Simulation summary

At the PBEsol level, PuPt₂ intermetallic (space group Fd-3m) shows a volume of the unit cell of 439.1 Å³, a number of atoms in the cell of 24 and a volume per atom of 18.29 Å³. At the vdW-DF2 level, WTeS (space group C2/m) shows a volume of the unit cell (Z = 8) of 607.0 Å³ and a volume per atom of 25.29 Å³. At the r2SCAN level, Cs₁₂Ag₅BiCuTa₅Te₂₄ (space group F222) shows a volume of the unit cell of 8095 Å³ and a number of formula units Z of 4. According to r2SCAN, KNaGeO₃ (space group Pna2₁) has a volume of the unit cell (24 atoms) of 349.4 Å³. According to PBEsol, Ti₃MnPd₄ intermetallic (space group P4/mmm) has a volume of the unit cell of 115.1 Å³ and a number of formula units Z of 1. According to LDA, silica (space group Pna2₁) has a volume of the unit cell (Z = 4) of 172.9 Å³. At the PBE level, cadmium zinc beryllium sulfide (CdZn₃BeS₅) (space group P1) shows a volume of the unit cell (Z = 1) of 198.5 Å³. According to PBE0, NiZr12Sn3O32 (space group P1) has a volume of the unit cell of 554.9 Å³ and a number of atoms in the cell of 48. According to MACE-MPA-0 (machine-learned potential), indium gallium aluminum selenide (In₂GaAlSe₆) (space group R3) has a volume of the unit cell (hexagonal axes) of 717.6 Å³, a number of formula units Z of 3 and a volume per atom of 23.92 Å³. At the PBEsol level, BaSr₂MgSb₂O (space group I4mm) shows a volume of the unit cell of 408.5 Å³ and a number of atoms in the cell of 14. According to LDA, TiIrPt₂ intermetallic (space group P4/mmm) has a volume of the unit cell (Z = 1) of 57.26 Å³ and a volume per atom of 14.32 Å³. At the GFN1-xTB (tight binding) level, tin germanide (SnGe₃) (space group P3m1) shows a volume of the unit cell of 209.9 Å³, a number of formula units Z of 2 and a volume per atom of 26.24 Å³. At the MACE-MPA-0 (machine-learned potential) level, ordered Sc₀.₇₅Ga₀.₂₅N (space group C2/m) shows a volume of the unit cell of 176.7 Å³ and a number of atoms in the cell of 16. At the PBEsol level, MgB₂Ge₂ (space group Pnnm) shows a volume of the unit cell (10 atoms) of 149.8 Å³. According to r²SCAN+rVV10, niobium nickel phosphide (Nb₂Ni₃P₄) (space group Pnma) has a volume of the unit cell (Z = 4) of 479.9 Å³ and a volume per atom of 13.33 Å³. At the r2SCAN level, ErAgPb (space group P-62m) shows a volume of the unit cell (Z = 3) of 216.0 Å³. At the r2SCAN level, fcc calcium (space group Fm-3m) shows a volume of the unit cell (4 atoms) of 172.6 Å³. According to PBE, NaHgAs (space group P63/mmc) has a volume of the unit cell (Z = 2) of 157.6 Å³ and a volume per atom of 26.26 Å³. At the HSE06+D3 level, KLa2Cl5 (space group I4/mcm) shows a volume of the unit cell of 814.7 Å³, a number of atoms in the cell of 32 and a volume per atom of 25.46 Å³. At the LDA level, indium scandium oxide (InScO₂) (space group C2/m) shows a volume of the unit cell (8 atoms) of 119.2 Å³. At the SevenNet-0 (machine-learned potential) level, lanthanum manganese silicide (LaMn₂Si₂) (space group I4/mmm) shows a volume of the unit cell of 171.2 Å³ and a number of formula units Z of 2. At the WC level, Cd5S3Se2 (space group R-3m) shows a volume of the unit cell (hexagonal axes, 30 atoms) of 629.9 Å³ and a volume per atom of 21.00 Å³. According to PBEsol, lanthanum orthoantimonate (space group C2/c) has a volume of the unit cell (24 atoms) of 331.2 Å³. At the r²SCAN+SOC level, tantalum vanadium carbide (TaVC₂) (space group P-6m2) shows a volume of the unit cell of 47.58 Å³ and a number of atoms in the cell of 4. At the r2SCAN level, aluminum vanadium oxide (Al₂V₄O₉) (space group P-3c1) shows a volume of the unit cell (30 atoms) of 285.3 Å³ and a volume per atom of 9.510 Å³. According to MS1, barium selenide (Ba₂Se₃) (space group Cmc2₁) has a volume of the unit cell (Z = 4) of 678.6 Å³ and a volume per atom of 33.93 Å³. According to r²SCAN+U, cotunnite-type MnF2 (space group Pnma) has a volume of the unit cell of 129.8 Å³ and a number of atoms in the cell of 12. According to PBEsol, barium magnesium oxide (BaMgO₂) (space group P4/nmm) has a volume of the unit cell (Z = 2) of 119.0 Å³. According to PET-OMat-S (machine-learned potential), ZnPb₄S₄Se (space group P1) has a volume of the unit cell (Z = 1) of 268.2 Å³. According to LDA, ordered Na₀.₇₅Li₀.₂₅H (space group Pm-3m) has a volume of the unit cell of 94.05 Å³ and a number of atoms in the cell of 8. According to PBEsol, potassium sodium vanadium selenide (KNa₂VSe₄) (space group I-42m) has a volume of the unit cell (Z = 2) of 459.1 Å³. At the PET-OMat-S (machine-learned potential) level, Ta₇Mo intermetallic (space group R-3m) shows a volume of the unit cell (hexagonal axes, Z = 3) of 429.9 Å³.